Task: estimate the r2SCAN+rVV10 result for trigonal cesium mercury chloride CsHgCl$_{3}$ in No. 145.
Answer: gap slope with pressure -579 meV/GPa, calculated gap slope with log volume 10.2 eV, calculated least direct gap slope with log volume 8.41 eV and hydrostatic bulk modulus 17.6 GPa

Task: estimate the r2SCAN result for Cu2RhTeO6 in P-1.
Answer: gap slope with pressure -0.4 meV/GPa, calculated gap slope with log volume 0.05 eV, calculated least direct gap slope with log volume 0.33 eV, log moment slope with log volume -0.05 and hydrostatic bulk modulus 109 GPa

Q: What does r2SCAN+rVV10 give for C16H14BaO8 in C2/c?
A: The gap slope with pressure is -137 meV/GPa, the calculated gap slope with log volume is 1.73 eV, the calculated least direct gap slope with log volume is 1.45 eV and the hydrostatic bulk modulus is 12.6 GPa.

Q: What does r2SCAN give for monoclinic calcium aluminum vanadium oxide Ca$_{2}$AlVO$_{6}$ in No. 12?
A: The gap slope with pressure is 9.9 meV/GPa, the calculated gap slope with log volume is -1.95 eV, the calculated least direct gap slope with log volume is -1.96 eV and the hydrostatic bulk modulus is 198 GPa.

Q: What does r2SCAN give for hexagonal calcium titanium oxide Ca$_{2}$Ti$_{3}$O$_{8}$ in No. 186?
A: The gap slope with pressure is 12.0 meV/GPa, the calculated gap slope with log volume is -1.56 eV, the calculated least direct gap slope with log volume is -1.92 eV and the hydrostatic bulk modulus is 131 GPa.

Q: What does r2SCAN give for monoclinic Ba$_{3}$O$_{6}$P in No. 8?
A: The gap slope with pressure is -21.5 meV/GPa, the calculated gap slope with log volume is 1.02 eV, the calculated least direct gap slope with log volume is 1.31 eV, the log moment slope with log volume is 0.06 and the hydrostatic bulk modulus is 47.2 GPa.

Q: What does r2SCAN+rVV10 give for hexagonal strontium bismuth nitride Sr$_{3}$BiN in No. 194?
A: The gap slope with pressure is 87.2 meV/GPa, the calculated gap slope with log volume is -2.99 eV, the calculated least direct gap slope with log volume is -2.99 eV and the hydrostatic bulk modulus is 34.4 GPa.

Task: estimate the r2SCAN result for TlSnSbO6 in P42nm.
Answer: gap slope with pressure 53.2 meV/GPa, calculated gap slope with log volume -9.63 eV, calculated least direct gap slope with log volume -9.63 eV and hydrostatic bulk modulus 181 GPa

Q: What does r2SCAN+rVV10 give for C12H12AgN3O3S in No. 2?
A: The gap slope with pressure is -65.2 meV/GPa, the calculated gap slope with log volume is 0.85 eV, the calculated least direct gap slope with log volume is 0.44 eV and the hydrostatic bulk modulus is 13.1 GPa.

Task: estimate the r2SCAN+rVV10 result for triclinic barium silver telluride BaAg$_{2}$Te$_{2}$ in No. 2.
Answer: gap slope with pressure 40.4 meV/GPa, calculated gap slope with log volume -1.48 eV, calculated least direct gap slope with log volume -1.48 eV and hydrostatic bulk modulus 36.6 GPa

Q: What does r2SCAN give for hexagonal La$_{5}$Si$_{3}$O$_{13}$ in No. 176?
A: The gap slope with pressure is -0.4 meV/GPa, the calculated gap slope with log volume is 0.05 eV, the calculated least direct gap slope with log volume is -0.27 eV and the hydrostatic bulk modulus is 126 GPa.

Q: What does r2SCAN give for Ba3Sr2Si2N6 in C2/c?
A: The gap slope with pressure is 30.9 meV/GPa, the calculated gap slope with log volume is -2.46 eV, the calculated least direct gap slope with log volume is -2.98 eV and the hydrostatic bulk modulus is 79.8 GPa.

Task: estimate the r2SCAN result for orthorhombic barium zirconium oxide Ba$_{2}$ZrO$_{4}$ in No. 55.
Answer: gap slope with pressure 0.7 meV/GPa, calculated gap slope with log volume -0.07 eV, calculated least direct gap slope with log volume -1.06 eV and hydrostatic bulk modulus 105 GPa

Task: estimate the r2SCAN result for RbCd(NO2)3 in R3.
Answer: gap slope with pressure -46.3 meV/GPa, calculated gap slope with log volume 1.66 eV, calculated least direct gap slope with log volume 1.64 eV and hydrostatic bulk modulus 35.8 GPa

Task: estimate the r2SCAN+rVV10 result for CuAu-ordered copper indium telluride.
Answer: gap slope with pressure 63.5 meV/GPa, calculated gap slope with log volume -3.33 eV, calculated least direct gap slope with log volume -3.33 eV and hydrostatic bulk modulus 52.4 GPa
In experiments on CuInTe2 (chalcopyrite, I-42d), the bulk modulus is 36 GPa.

Task: estimate the r2SCAN+U result for α-ferrous sulfate.
Answer: gap slope with pressure -32.7 meV/GPa, calculated gap slope with log volume 2.21 eV, calculated least direct gap slope with log volume 2.18 eV, log moment slope with log volume 0.02 and hydrostatic bulk modulus 67.8 GPa